We ran isotropic Eliashberg theory in r2SCAN on Lu2RhIr [Fm-3m] and found that its isotropic Eliashberg T_c (r2SCAN) is 0.0 K. As measured, Nb3Sn (Pm-3n) has a superconducting temperature of 18.05 K (A15). We ran isotropic Eliashberg theory in r2SCAN on A15 Nb3Sn [Pm-3n] and found that its isotropic Eliashberg T_c (r2SCAN) is 22.3 K. When cubic Laves phase LaRh₂ is calculated with isotropic Eliashberg theory in r2SCAN, the isotropic Eliashberg T_c (r2SCAN) is 0.0 K. When InSb2O6 [P-31m] is calculated with isotropic Eliashberg theory in r2SCAN, the isotropic Eliashberg T_c (r2SCAN) is 24.6 K.